Simulation summary

Calculations on monoclinic Li2BaGeTeS3 in Cm with r2SCAN+rVV10 shifted to the HSE06 gap yield a long-wavelength limit of the optical refractive index n∞ of 2.28, a high-frequency dielectric constant of 5.20, a real refractive index (589 nm) of 2.40, a birefringence Δn at long wavelengths of 0.099, a birefringence at a wavelength of 589 nm of 0.130 and an energy at which direct absorption first reaches 1 per micrometre of 3.35 eV.
With PET-MAD-S 1.6 (machine-learned potential), we obtain for tetragonal Sr2Ge3Al5 in P-4m2 a ΔHf of -0.26 eV per atom.
With r2SCAN+U, we obtain for triclinic Eu2CuGe4O12 in P-1 a magnetization M of 0.68 μB per atom.
Calculations on orthorhombic Rb2AgI3 in Pnma with r2SCAN+rVV10 yield an electron mass parallel to the b-axis of 0.26 mₑ, an electron effective mass me* along the a direction of 0.38 mₑ and an electron effective mass along c of 0.43 mₑ.
Calculations on orthorhombic FrSrAt3 in Cmcm with r2SCAN+rVV10 yield an E above hull of 0.0 meV/atom, a crystal density of 6.16 g cm⁻³ and a spin-orbit-corrected formation energy per atom of -1.509 eV per atom.
With PBE, we obtain for BaTe4O9 in C2/c a lattice parameter along the a axis of 20.350 angstrom, a lattice constant b of 4.592 angstrom, a lattice constant c of 23.401 angstrom and a beta of 111.93 deg.
With r2SCAN, we obtain for cubic CaAg4In in F-43m an elastic stiffness C11 of 102 GPa, an elastic stiffness C12 of 62.4 GPa and an elastic stiffness C44 of 33.6 GPa.
With r2SCAN+U, we obtain for MnSbO4 in I41md a saturation magnetization of 0.71 T.
With HSE06, we obtain for sodalite-type Ca4Al6O12S in I-43m a calculated VBM–CBM gap of 4.96 eV.
With r2SCAN, we obtain for triclinic YZr4O9 in P1 (under 5 GPa) a lowest zone-center optical phonon frequency (negative if imaginary) of 106.9 cm⁻¹.
Calculations on orthorhombic KSrF3 in Pmmn with r2SCAN yield an E above hull of 65 meV/atom, an atomization energy per atom of 4.71 eV per atom and a crystal density of 3.39 g cm⁻³.
With r2SCAN, we obtain for rhombohedral Pd3AuAl4 in R3 a mean atomic volume of 14.8 Å³ per atom.
With r2SCAN, we obtain for tetragonal ScPtAl2 in P4/mmm (remark: the magnetic order is undecided) a magnetization M of 0.00 μB per atom.
With r2SCAN, we obtain for tetragonal KSbF6 in P42/mcm a minimum antimony–fluorine bond distance d_min of 1.89 angstrom and a minimum potassium–fluorine bond distance d_min of 2.60 angstrom.
With HSE06+D3(BJ), we obtain for trigonal InGa2TeSe2 in P3m1 ((0001) biaxial strain, ε∥ = +3.6%, ε⊥ = 0) a calculated minimum direct energy gap of 0.392 eV, an E_strain of 22.49 meV/atom and an average in-plane normal stress (+ tensile, − compressive) of 3.451 GPa.
Calculations on monoclinic MgCu3P2 in C2/m with r2SCAN yield a Cu 3d orbital occupancy per atom of 9.7, an occupied Cu 3d band center relative to the Fermi level of -3.74 eV, a P 3p orbital occupancy per atom of 4.4 and an occupied P 3p band center relative to the Fermi level of -4.66 eV.